* LaBr2I (R-3m): LDA V/N 31.5 Å3/atom
* MgCrBO4 (Pnma): r²SCAN+U DOS effective mass m_d* of the conduction band 8.6 m_0, conduction-band effective DOS at room temperature 6.4e+20 per cm³, energy distance to the next-lowest conduction band with the same spin orientation 0.00 eV, valence-band hole effective mass 3.5 m_0, DOS effective mass m*_DOS (holes) 4.2 m_0, effective density of states in the valence band at room temperature 2.2e+20 per cm³
* NaLa4Pd15H (R3m), no spin: r2SCAN formation energy -0.66 eV per atom
* 3R-AgScO2, N incorporated on the O sublattice (NO), in equilibrium with the phases into which the crystal would decompose: r²SCAN with HSE06 band edges E_f(q = +1, E_F = E_VBM) 4.85 eV, E_f(q = 0, E_F = E_VBM) 5.39 eV, E_f(q = -1, E_F = E_VBM) 6.54 eV
* BaCu2S2 (P-3m1): r2SCAN splitting of the top two valence bands 0.00 eV
* UOBr4 (I4/m): r²SCAN+rVV10 ΔE_hull 9 meV/atom, cohesive energy of the solid 4.15 eV per atom, crystal density 5.25 g/cm³, formation energy with SOC -1.727 eV per atom
* UPuFeIr (F-43m): r2SCAN Fermi-level DOS including spin-orbit effects 0.94 per eV per atom
* Y6P3Se2S (C2/m): r2SCAN V/N 23.0 Å3/atom
* BiNbO4 (bismuth niobate) (C2/c): r2SCAN effective mass of electrons at an angle of 11° to the crystallographic a axis 1.2 m_0, effective mass of electrons at an angle of 11° to the normal of the ab plane 1.4 m_0, m_e*[010] 2.5 m_0
* Bi2O3(SeO4) (P1): r2SCAN effective density of states in the valence band at room temperature 2.1e+20 per cm³, spacing between the uppermost valence band and the next one of like spin 0.04 eV, energy separation between the spin-up and spin-down valence-band maxima 0.01 eV
* MgGeTeO6 (P-31c), at 600 K: r2SCAN phononic part of the thermal conductivity for heat flow along the crystallographic a axis 6.8 W/m-K, lattice contribution to the b-axis thermal conductivity 6.8 W/m-K, lattice thermal conductivity along [001] 3.1 W/m-K
* Ba2RhAuGe (P4/nmm): r2SCAN imaginary part of the dielectric constant due to interband transitions at 3 eV 4.7, imaginary part of the dielectric constant due to interband transitions at 5 eV 6.0
* AgSn2Sb (R-3m): r2SCAN formation energy 0.13 eV per atom
* Ba2CaCu3F14 (C2/c): r2SCAN absolute value of eQV_zz/h at the calcium nucleus 2.24 MHz, highest NQR transition frequency for Ca 0.441 MHz
* PdZn8 (I4/mmm): r2SCAN real part of the dielectric function at 633 nm -23, imaginary relative permittivity (2nk) at 633 nm 22
* Y3BiO6 (Cmc21): r²SCAN shifted to the HSE06 gap calculated onset–gap separation (E_onset − E_gap) 0.08 eV, energy at which direct absorption first reaches 10 per micrometre 3.58 eV, α at 589 nm (direct transitions only) 0.00 per μm, η_max of an ideal 0.5 μm thick solar cell (direct transitions only) 6.6 %